Calculated properties

tetragonal ordered In₀.₅Al₀.₅Sb (space group #115) / DFT-PBEsol / hole eff. mass (directional harmonic avg.): 0.080 m0
orthorhombic GaTeI (space group #62) / r²SCAN+rVV10 / formation energy from the elements: -0.49 eV per atom
orthorhombic KAuTe (space group #63) / r²SCAN+rVV10 (remark: without LO-TO splitting) / highest phonon wavenumber at q = 0 (without LO–TO splitting): 193 1/cm
TiMo3Sn (space group R3m), no spin / DFT-r2SCAN / modulus of rigidity: 90 GPa / elastic modulus (E): 236 GPa
tetragonal CuWAl₆ (space group #123) / DFT-PBEsol / min. optical phonon freq. at Γ (imag. as negative): 47.93 1/cm
rhombohedral Co₃Ni₂Be₄P (space group #166) / DFT-r2SCAN / mean atomic volume: 8.9 Å³/atom
hexagonal Ru₂Os₃IrZn₂ (space group #187), spin-paired calculation / DFT-PBE / mean atomic volume: 14.1 Å³/atom
rhombohedral ordered In₀.₂₅Al₀.₇₅As (space group #160) / B3LYP / theoretical VBM–CBM gap: 2.11 eV